At the DFT-r2SCAN level, F4 K1 Na1 O2 W1 (P4/nmm) shows an effective mass of electrons of 12.00 m0. According to DFT-r2SCAN, Ba4Ir3TaO12 (R-3m) (at 600 K) has a lattice thermal conductivity κL of 2.5 W/m·K, a κL (isotopically pure) of 2.5 W/m·K, a polycrystalline lattice thermal conductivity (100 nm grain size) of 2.2 W/m·K, a lattice thermal diffusivity of 0.87 mm²/s, an isochoric heat capacity per unit volume of 2.81 MJ/(m³ K) and an anharmonic phonon line width in % of frequency (heat-capacity-weighted average) of 3.5. At the DFT-r2SCAN level, VNi6Pd (P4/mmm) shows a plasma frequency ωp of 3.96 eV, an RMS Fermi velocity of 2.36 ×10⁵ m/s, a ρ0 × λ of 9.34 ×10⁻¹⁶ Ω m², a lowest plasma frequency ωp of 3.80 eV, a max. plasma freq. of 4.03 eV and a resistivity × MFP along the best axis of 8.91 ×10⁻¹⁶ Ω m². According to r2SCAN+rVV10 with HSE06 band edges, Pt(111) on SiO2(0001) (quartz structure) has an electron barrier height of 3.49 eV. In experiments on Pt on SiO2 (amorphous), the Schottky barrier for electrons is 4.3 eV (film, 300 K, photoelectric threshold, metal into oxide, internal photoemission). According to the RPA on formation and cohesion (on r2SCAN's orbitals), In5Sn (Cmmm) has a RPA cohesive energy of 2.58 eV/atom. According to r2SCAN + spin-orbit coupling, conduction electrons in F6 Sn2 Sr1 (C2/c) has a peak relaxation-time-normalized power factor at 300 K of 17 ×10¹⁰ W/(m K² s), a peak relaxation-time-normalized power factor at 600 K of 32 ×10¹⁰ W/(m K² s) and a peak relaxation-time-normalized power factor at 900 K of 39 ×10¹⁰ W/(m K² s). At the r2SCAN+rVV10 level, a TaO2(100)/Dy2O3(110) junction shows a shortest interfacial contact distance of 1.86 Å and a dipole potential step across the interface of 2.49 eV. According to DFT-HSE06, AlGe2Si2As (P3m1) has a computed Eg^dir of 0.49 eV.